InGa2AlSb4 [P3m1]
functional: r²SCAN
unit cell volume: 244.2 Å³
number of atoms in the cell: 8

MgCd2Se2Te [P3m1]
functional: GGA-PBEsol
unit cell volume: 177.0 Å³
number of formula units Z: 1

Hg3Zn5S8 [P3m1]
functional: MACE-MPA-0 (machine-learned potential)
unit cell volume: 361.8 Å³
number of atoms in the cell: 16
volume per atom: 22.61 Å³

CaPb2 [Pnma]
functional: PET-MAD-S 1.6 (machine-learned potential)
unit cell volume (24 atoms): 740.2 Å³
volume per atom: 30.84 Å³